DFT results

Task: estimate the r2SCAN meta-GGA result for Pd5In6 (Immm, No. 71).
Answer: resistivity × MFP, worst axis 18.9 ×10⁻¹⁶ Ω m²

Task: estimate the r2SCAN meta-GGA result for K2PuF7 (C2/c, No. 15).
Answer: electron effective mass 25.00 m_e

Q: What does r2SCAN+rVV10 give for C9H15N5O3 (P-1, No. 2)?
A: The 2p-projected electron count per N site in the occupied bands is 3.4 and the mean energy of the filled nitrogen 2p states measured from the valence band edge is -5.45 eV.

Task: estimate the r2SCAN meta-GGA result for V5Ge3 (P63/mcm, No. 193).
Answer: density of states at the Fermi energy 0.69 per eV per atom